Calculated properties

With r²SCAN, we obtain for Li₂BaP₂O₇ in C2/c a zz component of the Ba electric-field-gradient tensor in its principal axis system of -10.5 ×10²¹ V/m², an electric field gradient asymmetry η at the barium nucleus of 0.61, a magnitude of CQ(Ba) of 60.0 MHz and a frequency of the uppermost Ba NQR line of 31.8 MHz.
Calculations on Nb₄GeC₂P in P6̄m2 with r²SCAN yield a zz component of the P electric-field-gradient tensor in its principal axis system of -1.37 ×10²¹ V/m² and an electric field gradient asymmetry η at the phosphorus nucleus of 0.00.
Calculations on AgCu2O4 in I41/a with r²SCAN yield a zz component of the Ag electric-field-gradient tensor in its principal axis system of -8.25 ×10²¹ V/m², an electric field gradient asymmetry η at the silver nucleus of 0.00, a zz component of the Cu electric-field-gradient tensor in its principal axis system of -5.08 ×10²¹ V/m², an electric field gradient asymmetry η at the copper nucleus of 0.23, a magnitude of CQ(Cu) of 27.0 MHz and a frequency of the uppermost Cu NQR line of 13.6 MHz.
Calculations on Sc₅Au₂Ga₂ intermetallic in Cmce with r²SCAN yield a zz component of the Ga electric-field-gradient tensor in its principal axis system of -3.16 ×10²¹ V/m², an electric field gradient asymmetry η at the gallium nucleus of 0.92, a magnitude of CQ(Ga) of 13.1 MHz and a frequency of the uppermost Ga NQR line of 7.41 MHz.
Calculations on NaLi₃ZnTeO₆ in C2 with r²SCAN yield a zz component of the Na electric-field-gradient tensor in its principal axis system of 0.36 ×10²¹ V/m², an electric field gradient asymmetry η at the sodium nucleus of 0.85, a magnitude of CQ(Na) of 0.893 MHz, a frequency of the uppermost Na NQR line of 0.497 MHz, a zz component of the Zn electric-field-gradient tensor in its principal axis system of 3.10 ×10²¹ V/m² and an electric field gradient asymmetry η at the zinc nucleus of 0.88.
With r²SCAN+rVV10, we obtain for Rb₂HgPoS in P2₁/m a zz component of the Po electric-field-gradient tensor in its principal axis system of -72.0 ×10²¹ V/m², an electric field gradient asymmetry η at the polonium nucleus of 0.90, a zz component of the S electric-field-gradient tensor in its principal axis system of 15.1 ×10²¹ V/m², an electric field gradient asymmetry η at the sulfur nucleus of 0.26, a magnitude of CQ(S) of 25.3 MHz and a frequency of the uppermost S NQR line of 12.8 MHz.
With r²SCAN, we obtain for CeCuNTe in P4/nmm a zz component of the Cu electric-field-gradient tensor in its principal axis system of -0.27 ×10²¹ V/m², an electric field gradient asymmetry η at the copper nucleus of 0.00, a magnitude of CQ(Cu) of 1.42 MHz, a frequency of the uppermost Cu NQR line of 0.712 MHz, a zz component of the N electric-field-gradient tensor in its principal axis system of 0.60 ×10²¹ V/m² and an electric field gradient asymmetry η at the nitrogen nucleus of 0.00.
With r²SCAN, we obtain for Mg₅In₄Sn₂ intermetallic in Pbam a zz component of the Sn electric-field-gradient tensor in its principal axis system of -10.9 ×10²¹ V/m² and an electric field gradient asymmetry η at the tin nucleus of 0.23.
Calculations on Mo₂Ni₈Pd intermetallic in C2/m with r²SCAN yield a zz component of the Mo electric-field-gradient tensor in its principal axis system of 1.17 ×10²¹ V/m², an electric field gradient asymmetry η at the molybdenum nucleus of 0.99, a magnitude of CQ(Mo) of 0.621 MHz, a frequency of the uppermost Mo NQR line of 0.165 MHz, a zz component of the Pd electric-field-gradient tensor in its principal axis system of 1.80 ×10²¹ V/m² and an electric field gradient asymmetry η at the palladium nucleus of 0.93.
Calculations on Rb2AuInI6 in P1 with r²SCAN+rVV10 yield a zz component of the In electric-field-gradient tensor in its principal axis system of -5.74 ×10²¹ V/m², an electric field gradient asymmetry η at the indium nucleus of 0.55, a magnitude of CQ(In) of 107 MHz and a frequency of the uppermost In NQR line of 17.4 MHz.
Calculations on NaSr₃Be₃(BO₃)₃F₄ in R3m with r²SCAN yield a zz component of the B electric-field-gradient tensor in its principal axis system of 2.77 ×10²¹ V/m², an electric field gradient asymmetry η at the boron nucleus of 0.01, a magnitude of CQ(B) of 2.71 MHz and a frequency of the uppermost B NQR line of 1.36 MHz.
With r²SCAN, we obtain for SrAuZn intermetallic in C2/m a zz component of the Sr electric-field-gradient tensor in its principal axis system of -0.79 ×10²¹ V/m², an electric field gradient asymmetry η at the strontium nucleus of 0.06, a magnitude of CQ(Sr) of 5.83 MHz, a frequency of the uppermost Sr NQR line of 0.971 MHz, a zz component of the Zn electric-field-gradient tensor in its principal axis system of 3.33 ×10²¹ V/m² and an electric field gradient asymmetry η at the zinc nucleus of 0.16.
With r²SCAN, we obtain for Ta4VMo in P4/mmm a zz component of the V electric-field-gradient tensor in its principal axis system of 1.49 ×10²¹ V/m², an electric field gradient asymmetry η at the vanadium nucleus of 0.00, a magnitude of CQ(V) of 1.88 MHz and a frequency of the uppermost V NQR line of 0.403 MHz.
With r²SCAN+rVV10, we obtain for ferroelectric (NH₄)₂SO₄ a zz component of the S electric-field-gradient tensor in its principal axis system of -0.87 ×10²¹ V/m², an electric field gradient asymmetry η at the sulfur nucleus of 0.60, a magnitude of CQ(S) of 1.46 MHz and a frequency of the uppermost S NQR line of 0.775 MHz.
Calculations on Zr₆As₂S in C2/m with r²SCAN yield a zz component of the As electric-field-gradient tensor in its principal axis system of -4.41 ×10²¹ V/m², an electric field gradient asymmetry η at the arsenic nucleus of 0.89, a magnitude of CQ(As) of 33.1 MHz, a frequency of the uppermost As NQR line of 18.6 MHz, a zz component of the S electric-field-gradient tensor in its principal axis system of 1.61 ×10²¹ V/m² and an electric field gradient asymmetry η at the sulfur nucleus of 0.47.
Calculations on TiNbMoAl intermetallic in P4mm with r²SCAN yield a zz component of the Ti electric-field-gradient tensor in its principal axis system of -0.41 ×10²¹ V/m², an electric field gradient asymmetry η at the titanium nucleus of 0.00, a magnitude of CQ(Ti) of 2.45 MHz, a frequency of the uppermost Ti NQR line of 0.524 MHz, a zz component of the Nb electric-field-gradient tensor in its principal axis system of -0.97 ×10²¹ V/m² and an electric field gradient asymmetry η at the niobium nucleus of 0.00.
With r²SCAN+rVV10, we obtain for ordered Rb₀.₅Li₀.₅SbCl₄ in P1̄ a zz component of the Rb electric-field-gradient tensor in its principal axis system of -6.22 ×10²¹ V/m², an electric field gradient asymmetry η at the rubidium nucleus of 0.43, a magnitude of CQ(Rb) of 20.1 MHz, a frequency of the uppermost Rb NQR line of 10.3 MHz, a zz component of the Li electric-field-gradient tensor in its principal axis system of -0.134 ×10²¹ V/m² and an electric field gradient asymmetry η at the lithium nucleus of 0.79.
Calculations on GdTe3 in Cmcm with r²SCAN+rVV10 yield a zz component of the Gd electric-field-gradient tensor in its principal axis system of 0.36 ×10²¹ V/m², an electric field gradient asymmetry η at the gadolinium nucleus of 0.43, a magnitude of CQ(Gd) of 11.1 MHz and a frequency of the uppermost Gd NQR line of 5.74 MHz.
Calculations on the strontium indium germanide Sr₂In₃Ge in Cm with r²SCAN yield a zz component of the Ge electric-field-gradient tensor in its principal axis system of 6.17 ×10²¹ V/m², an electric field gradient asymmetry η at the germanium nucleus of 0.73, a magnitude of CQ(Ge) of 29.2 MHz and a frequency of the uppermost Ge NQR line of 4.66 MHz.
Calculations on the dysprosium iron gallium sulfide Dy₃FeGaS₇ in P6₃ with r²SCAN yield a zz component of the Fe electric-field-gradient tensor in its principal axis system of 15.4 ×10²¹ V/m², an electric field gradient asymmetry η at the iron nucleus of 0.11, a zz component of the Ga electric-field-gradient tensor in its principal axis system of -0.39 ×10²¹ V/m², an electric field gradient asymmetry η at the gallium nucleus of 0.50, a magnitude of CQ(Ga) of 1.62 MHz and a frequency of the uppermost Ga NQR line of 0.841 MHz.
Calculations on the yttrium scandium iridium germanide Y₃Sc₃IrGe₂ in Amm2 with r²SCAN yield a zz component of the Ge electric-field-gradient tensor in its principal axis system of -0.59 ×10²¹ V/m², a magnitude of CQ(Ge) of 2.81 MHz and a frequency of the uppermost Ge NQR line of 0.467 MHz.
Calculations on C₁₅H₁₂N₆OPbS₂ in P1̄ with r²SCAN+rVV10 yield a zz component of the Pb electric-field-gradient tensor in its principal axis system of -12.4 ×10²¹ V/m², an electric field gradient asymmetry η at the lead nucleus of 0.61, a zz component of the O electric-field-gradient tensor in its principal axis system of -13.7 ×10²¹ V/m², an electric field gradient asymmetry η at the oxygen nucleus of 0.48, a magnitude of CQ(O) of 8.47 MHz and a frequency of the uppermost O NQR line of 2.44 MHz.
Calculations on Nb₂VFe intermetallic in P4/mmm with r²SCAN yield a zz component of the Nb electric-field-gradient tensor in its principal axis system of 1.75 ×10²¹ V/m², an electric field gradient asymmetry η at the niobium nucleus of 0.81, a magnitude of CQ(Nb) of 13.5 MHz, a frequency of the uppermost Nb NQR line of 2.13 MHz, a zz component of the V electric-field-gradient tensor in its principal axis system of -1.95 ×10²¹ V/m² and an electric field gradient asymmetry η at the vanadium nucleus of 0.00.
Calculations on C₅H₆ClN₃ in P2₁/c with r²SCAN+rVV10 yield a zz component of the Cl electric-field-gradient tensor in its principal axis system of 33.7 ×10²¹ V/m², an electric field gradient asymmetry η at the chlorine nucleus of 0.16, a magnitude of CQ(Cl) of 66.7 MHz and a frequency of the uppermost Cl NQR line of 33.5 MHz.